Calculated properties

crystal, symmetry, system, method, result
orthorhombic Zr₃SiN, Cmcm, -, DFT (r2SCAN), density of states at the Fermi level 0.43 per eV per atom
cubic IrCr₃N, Pm3̄m, -, DFT (r2SCAN), log-log slope of magnetic moment versus volume 1.81; bulk modulus under hydrostatic loading 197 GPa
triclinic Hf₂ON₂, P1, -, DFT (r2SCAN), atomisation energy per atom including spin-orbit effects 7.36 eV atom⁻¹
tetragonal Ti₂Ba₃S₇, I4/mmm, "(001)-oriented surface, outermost layer S, subsurface Ba", DFT (r2SCAN), outward shift δz of outer S atoms with respect to mid-slab 0.02 angstrom